DFT-r2SCAN predicts that BaSi(BO₃)₂ [R-3, rhombohedral] has a phonon free energy Fph(50 K) of 105 meV/atom, a phonon free energy Fph(100 K) of 104 meV/atom, a phonon free energy Fph(200 K) of 97 meV/atom, a phonon free energy Fph(298 K) of 86 meV/atom, a phonon free energy Fph(600 K) of 20 meV/atom and a phonon free energy Fph(1000 K) of -115 meV/atom. HSE06 with spin–orbit coupling gives Cu2HgSnS4 [I-42m] a thermoelectric power of the undoped crystal at 600 K of -400 μV/K and a thermoelectric power of the undoped crystal at 900 K of -251 μV/K. r²SCAN+rVV10 gives GeSbP [Pm, monoclinic] (for T = 300 K) a third-order force as a percentage of the second-order force for classical thermal displacements of 17, a 4ph percentage of the scattering rate of heat-carrying modes of 11 and a percent of lattice heat conduction due to interband phonon tunneling of 0.00. revPBE predicts that ZrSiO4 [I41/amd] (remark: of the electrons alone, at long wavelengths) has an optical index n of 2.04 and a linear birefringence of 0.0646. Experimentally, it has a refractive index of 1.97 (zircon, approximate mean index) and a size of the birefringence of 0.059 (zircon, at 589 nm, high type). r²SCAN+rVV10 gives Cu(C₃H₄O₃N)₂·2H₂O [P-1, triclinic] a N local moment of 0.05 μ_B and a Cu local moment of 0.68 μ_B. r²SCAN with HSE06 band edges gives bromine substituting for sulfur (BrS) in IrSbS [Pbca, orthorhombic] (remark: further charges may be stable) a donor level (+/0) above Ev of 1.97 eV and a donor ionization energy (+/0) of 0.12 eV. DFT-r2SCAN gives B2O3 [P212121] a K/G of 1.05, a longitudinal sound velocity vL of 11.2 km s⁻¹, a speed of sound (transverse waves) of 7.24 km s⁻¹, a mean acoustic wave velocity of 7.94 km s⁻¹, a ΘD of 1226 K and a minimum lattice thermal conductivity of 3.8 W/m·K. In experiments on B2O3 (amorphous), the longitudinal speed of sound is 3.47 km/s (290 K) and the Debye temperature is 276 K (from elastic constants). In experiments on B2O3 (amorphous, glass), the transverse speed of sound is 1.933 km/s (ultrasonic). DFT-PBEsol gives Mg₂ZnO₃ [Immm, orthorhombic] a lowest q = 0 optical phonon frequency ν_opt (minus sign if imaginary) of 158.5 1/cm, a lattice thermal conductivity at 300 K, averaged over x, y and z of 16.60 W/m·K and an isotopically pure lattice thermal conductivity κ_pure at 300 K, averaged over x, y and z of 17.00 W/m·K. DFT-r2SCAN gives Ta3Mo2Cr [Cmmm] a worst-axis resistivity scaling figure of merit ρ0 × λ of 17.2 ×10⁻¹⁶ Ω m². DFT-r2SCAN predicts that Ba₂Sn₇ [R-3m, rhombohedral] has a theoretical SOC-corrected band gap of 0.00 eV. DFT-r2SCAN gives Hf₃O₃N₂ [Cm, monoclinic] (remark: signs depend on the cell's orientation) a r23 (electronic contribution) of 0.36 pm/V, a r53 (electronic contribution) of -0.67 pm/V, a r11 (electronic contribution) of 0.42 pm/V, a r31 (electronic contribution) of -0.65 pm/V, a r42 (electronic contribution) of 0.38 pm/V and a r62 (electronic contribution) of 0.41 pm/V. vdW-DF2 predicts that Zr4Cu3Ni5Sn4 [P-43m] has a volume of 17 Å^3/atom.